DFT results

rhombohedral Y2N (R-3m); rVV10; frequency of the lowest Γ-point optical mode (negative values denote imaginary frequencies): 35.86 cm⁻¹